Simulation summary

crystal	method	average formation energy E_f for a vacancy set [eV]
MnP-type NiGe	r2SCAN	1.26